DFT results

K2B2Se7 (C2/c), at 300 K by r2SCAN+rVV10 → cubic anharmonicity of the forces at classical thermal amplitudes as a percentage of the harmonic term 18, Γ_4ph as a percentage of Γ_total for heat-carrying phonons 10, percent of lattice heat conduction due to interband phonon tunneling 17
C15 CaAl2 by r2SCAN → electrical resistivity at 300 K 10 μΩ cm
Sr3PbSe4 (I4/mmm) by the RPA on formation and cohesion (on r2SCAN's orbitals) → E_coh (RPA) 4.07 eV atom⁻¹, formation energy in the random phase approximation -1.94 eV atom⁻¹
SrCa3Sn2 (Pmc21) by HSE06+SOC → σ_a/τ (undoped, 300 K) 3.6e-05 ×10¹⁸ per Ω m s, σ_a/τ (undoped, 600 K) 0.023 ×10¹⁸ per Ω m s, σ_a/τ (undoped, 900 K) 0.26 ×10¹⁸ per Ω m s, intrinsic b-axis conductivity normalised by the relaxation time τ at 300 K 1.1e-05 ×10¹⁸ per Ω m s, intrinsic b-axis conductivity normalised by the relaxation time τ at 600 K 0.011 ×10¹⁸ per Ω m s, intrinsic b-axis conductivity normalised by the relaxation time τ at 900 K 0.14 ×10¹⁸ per Ω m s
beta-BaHf(PO4)2, hole transport by r2SCAN+SOC (remark: The holes are so heavy that they may hop rather than move in bands, which the calculation assumes) → 300 K Seebeck coefficient when doped to 1e+18 carriers per cubic centimeter 809 μV K⁻¹, 300 K Seebeck coefficient when doped to 1e+19 carriers per cubic centimeter 611 μV K⁻¹, 300 K Seebeck coefficient when doped to 1e+20 carriers per cubic centimeter 413 μV K⁻¹, 300 K Seebeck coefficient when doped to 1e+21 carriers per cubic centimeter 215 μV K⁻¹
Au2InSn, film with its surfaces parallel to the (11-20) planes, about 8 Å thick (on the ordered crystal's own axes) by HSE06 → calculated band-gap energy 0.0 eV
C2/c Ta2O5(110) on I-42d CuInSe2(101), fit 2 by r2SCAN+rVV10 with HSE06 band edges → ΔE_v (Ta2O5 relative to CuInSe2) -2.71 eV, ΔE_c (Ta2O5 relative to CuInSe2) 1.23 eV
PdTeICl (P-1) by r2SCAN+rVV10 → distance between the nearest tellurium and chlorine atoms 2.50 Å, distance between the nearest palladium and tellurium atoms 2.59 Å, distance between the nearest palladium and iodine atoms 2.72 Å
HfZrO4 (HZO) (Pc), (W_Hf + La_Zr) complex, an ordered alloy by HSE06 (remark: some electrons of La_Zr–W_Hf(-5) may be the host's own; La_Zr–W_Hf(-5) may not be converged; La_Zr–W_Hf(-7) may not be converged; some electrons of La_Zr–W_Hf(-7) may be the host's own; the host may rearrange around La_Zr–W_Hf(-7)) → (5-/7-) defect level above the top of the valence band 5.57 eV, (5-/7-) defect level below the bottom of the conduction band 0.01 eV
Sc4GaTe (Pnma) by r2SCAN → ΔH_f -0.7 eV atom⁻¹
BaSr2Sn6 (P6/mmm) by r2SCAN → L* value 77, redness (a*) 1, color parameter b* 7, chroma in the CIE L*a*b* colour space 8
MnFe4IrSi2 (P-4m2) by r2SCAN → electric field gradient V_zz at Mn 1.01 ×10²¹ V/m², η_Q(Mn) 0.00, absolute value of eQV_zz/h at the manganese nucleus 8.03 MHz, highest Mn NQR frequency 2.41 MHz, electric field gradient V_zz at Si 0.04 ×10²¹ V/m², η_Q(Si) 0.93
MgPt7Sn2P2 (I4/mmm) by r2SCAN → L* value 81, redness (a*) 0.00, color parameter b* 1, chroma in the CIE L*a*b* colour space 1
La12Ni6Pb (Im-3) by r2SCAN → cell volume per atom 28 Å³/atom
tetragonal Ruddlesden-Popper Sr3Hf2O7 (I4/mmm), holes by HSE06+SOC → (S²σ/τ)_max at T = 300 K 10 ×10¹⁰ W/(m K² s), (S²σ/τ)_max at T = 600 K 29 ×10¹⁰ W/(m K² s), (S²σ/τ)_max at T = 900 K 39 ×10¹⁰ W/(m K² s)
MnGa2O4 (Fd-3m), temperature: 300 by Boltzmann equation in r2SCAN+U (remark: without scattering by spins) → average κ_lat (r2SCAN+U, 300 K) 16.14 W/m-K, κ_lat along the lowest-conductivity axis (T = 300 K, BTE, r²SCAN+U) 16.14 W/m-K, κ_L,max/κ_L,min at 300 K from the r²SCAN+U phonon BTE 1.00
Ta2Mo2O11 (R-3m) by r2SCAN+rVV10 (remark: has imaginary modes) → maximum imaginary frequency in the phonon spectrum (given as negative) -39 1/cm, highest lattice vibrational frequency 1061 1/cm
LaScTaIr2 (I-4m2) by r2SCAN → electric field gradient V_zz at La 5.84 ×10²¹ V/m², η_Q(La) 0.00, absolute value of eQV_zz/h at the lanthanum nucleus 29.1 MHz, highest La NQR frequency 6.24 MHz, electric field gradient V_zz at Sc 4.87 ×10²¹ V/m², η_Q(Sc) 0.00
Ag3AlF6 (silver hexafluoroaluminate) (C2/m) by r2SCAN → distance to the convex hull 1 meV per atom, cohesive energy E_c 4.01 eV atom⁻¹, density 5.99 g/cm³
Ti4V2Ga3 (C2/m) by r2SCAN → maximum integrated spin magnetization within an atomic sphere 1.61 μB
PtPdCuSn (I-4m2), Co substituting for Pt, 1 in 8 by r2SCAN → density of states within about 0.4 eV of the Fermi energy 0.364 states/eV per atom
Sc2(SO4)3 (scandium sulfate) (R-3c), negative charge carriers (e⁻) by HSE06+SOC (remark: The electrons are so heavy that they may hop rather than move in bands, which the calculation assumes) → (S²σ/τ)_max at T = 300 K 4.4 ×10¹⁰ W/(m K² s), (S²σ/τ)_max at T = 600 K 6.3 ×10¹⁰ W/(m K² s), (S²σ/τ)_max at T = 900 K 6.9 ×10¹⁰ W/(m K² s)
C14 MgCo2 (0001), top layer half a plane of Co, then Mg by r2SCAN → surface energy per unit area 1.8 J m⁻²
NaCu2MnCl6 (C2/c) by r2SCAN+U → calculated band-gap energy 0.0 eV